[ensemble Monte Carlo (on r²SCAN's valleys corrected by HSE06)] chalcopyrite MgSiAs2 in I-42d: electron drift velocity vd at E = 100 kV/cm = 0.94 10⁷ cm/s